monoclinic CoB₂O₄ (C2/c, No. 15) was studied in r2SCAN (remark: not the ground state), where its net moment per formula unit equals 3.00 μB.